Simulation summary

crystal & space group & theory & zz component of the W electric-field-gradient tensor in its principal axis system [×10²¹ V/m²] & asymmetry parameter η of the W EFG tensor & zz component of the Mo electric-field-gradient tensor in its principal axis system [×10²¹ V/m²] & asymmetry parameter η of the Mo EFG tensor & magnitude of C$_Q$(Mo) [MHz] & highest pure quadrupole resonance frequency of molybdenum [MHz] \\
\hline
Al1 Mo1 W2 & P4$_2$/mmc, No. 131 & DFT-r2SCAN & 7.08 & 0.57 & 8.81 & 0.00 & 4.69 & 1.41 \\